A15 trivanadium silicide (space group Pm-3n, No. 223), under uniaxial strain of +1.5% in the [111] direction, other dimensions fixed | DFT (PBEsol) | DOS within ~0.2 eV of E$_F$: 1.507 states/eV per atom | E$_{strain}$: 2.532 meV/atom | tension-positive uniaxial stress: 4.275 GPa
AgRu$_4$MoNb$_2$ (space group P4/mmm, No. 123) | DFT (r2SCAN) | DOS within ~0.2 eV of E$_F$: 0.761 states/eV per atom
CoMnS$_2$ (space group P-4m2, No. 115) | HSE06+D3(BJ) | DOS within ~0.2 eV of E$_F$: 0.179 states/eV per atom | average Fermi velocity: 5.853 10⁵ m/s
AlW$_2$ (space group I4/mmm, No. 139), fixed V$_2$Al cell | OFR2 | DOS within ~0.2 eV of E$_F$: 0.816 states/eV per atom | average Fermi velocity: 3.406 10⁵ m/s
NbC2 (space group P6/mmm) | hybrid DFT (HSE06) | DOS within ~0.2 eV of E$_F$: 0.383 states/eV per atom | average Fermi velocity: 9.562 10⁵ m/s
Au$_2$GeSb(100) surface (space group Pmmn, No. 59), 12.5 Å thick film | r2SCAN+SOC | DOS within ~0.2 eV of E$_F$: 0.422 states/eV per atom
GaZnTiZr (space group I-4m2, No. 119), -1.2% biaxial strain parallel to (001) | AM05 | DOS within ~0.2 eV of E$_F$: 0.805 states/eV per atom | average Fermi velocity: 3.285 10⁵ m/s
Zn$_4$Cu$_2$Rh (space group I4/mmm, No. 139) | LAK | DOS within ~0.2 eV of E$_F$: 0.298 states/eV per atom